Calculated properties

AMSET (r2SCAN's bands fitted to HSE06's, with spin-orbit coupling) run on SrCu2O2 (strontium copper oxide) (I41/amd, no. 141), temperature: 300, bands: hse06, carriers: holes, doping: 19 finished: Seebeck coefficient calculated with AMSET at 300 K and a hole concentration of 10¹⁹ cm⁻³ = 446 μV K⁻¹
AMSET (r2SCAN's bands fitted to HSE06's, with spin-orbit coupling) run on CsBi2Br7 (cesium bismuth bromide) (P-1, no. 2) finished: Seebeck coefficient calculated with AMSET at 300 K and a hole concentration of 10¹⁹ cm⁻³ = 518 μV K⁻¹, 1/τ_POP (holes, pure crystal, 300 K) = 670.0 per ps, POP share of the total hole scattering rate at 300 K (pure crystal) = 95 %
AMSET, without screening, in r2SCAN with spin-orbit coupling run on ordered GeSb0.5P1.5 (Pnma, no. 62), temperature: 300, carriers: holes, doping: 19 finished: Seebeck coefficient calculated with AMSET at 300 K and a hole concentration of 10¹⁹ cm⁻³ = 357 μV K⁻¹
AMSET (r2SCAN's bands fitted to HSE06's, with spin-orbit coupling) run on BPN2 (Pmn21, no. 31), temperature: 300, bands: hse06, carriers: holes, doping: 19 finished: Seebeck coefficient calculated with AMSET at 300 K and a hole concentration of 10¹⁹ cm⁻³ = 245 μV K⁻¹, (S²σ)_max for hole doping (AMSET, T = 300 K) = 12.1 μW/(cm K²), ZT_max (p-type, T = 300 K, κ_ph assumed) = 0.33
AMSET in r2SCAN with spin-orbit coupling run on SmInSe2 (samarium indium selenide) (R-3m, no. 166), temperature: 300, carriers: holes, doping: 19 finished: Seebeck coefficient calculated with AMSET at 300 K and a hole concentration of 10¹⁹ cm⁻³ = 132 μV K⁻¹
AMSET (r2SCAN's bands fitted to HSE06's, with spin-orbit coupling) run on Rb2CuTaS4 (rubidium copper tantalum sulfide) (Fddd, no. 70), temperature: 300, bands: hse06, carriers: holes, doping: 19 finished: Seebeck coefficient calculated with AMSET at 300 K and a hole concentration of 10¹⁹ cm⁻³ = 417 μV K⁻¹
AMSET in r2SCAN with spin-orbit coupling run on SmAgSe2 (P3m1), temperature: 300, carriers: holes, doping: 19 finished: Seebeck coefficient calculated with AMSET at 300 K and a hole concentration of 10¹⁹ cm⁻³ = 254 μV K⁻¹
AMSET (r2SCAN's bands fitted to HSE06's, with spin-orbit coupling) run on InTiSbO6 (P42nm), temperature: 300, bands: hse06, carriers: holes, doping: 19 finished: Seebeck coefficient calculated with AMSET at 300 K and a hole concentration of 10¹⁹ cm⁻³ = 307 μV K⁻¹, (S²σ)_max for hole doping (AMSET, T = 300 K) = 6.3 μW/(cm K²), ZT_max (p-type, T = 300 K, κ_ph assumed) = 0.16
AMSET without the carriers' screening of phonons (r2SCAN's bands fitted to HSE06's, with spin-orbit coupling) run on germanium diphosphide (Pnma, no. 62), temperature: 300, bands: hse06, carriers: holes, doping: 19 finished: Seebeck coefficient calculated with AMSET at 300 K and a hole concentration of 10¹⁹ cm⁻³ = 401 μV K⁻¹